Computed values

| Crystal | Symmetry | Method | Lowest zone-center optical phonon frequency (negative if imaginary) [cm-1] |
|---|---|---|---|
| K2TeI6 | Fm-3m | HSE06 | -26.96 |
| NiTiO3 | Pnma | rigid-ion Morse (force field) | 55.68 |
| SrAgGa3 | I4mm | MACE-MPA-0 (machine-learned potential) | 58.67 |
| tungsten digermanide | I4/mmm | SevenNet-0 (machine-learned potential) | 40.96 |